formula & symmetry & method & bulk modulus in the random-phase approximation [GPa] & observed \\
\hline
AlZr4N3 & Pm-3m & the RPA on the bulk modulus (on r2SCAN's orbitals) & 177 & - \\
chalcopyrite copper gallium sulfide & - & the RPA on the bulk modulus (on r2SCAN's orbitals) & 81 & bulk modulus = 96 GPa (chalcopyrite) \\
La$_{2}$NCl & R$\bar{3}$m & the RPA on the bulk modulus (on r2SCAN's orbitals) & 81.4 & - \\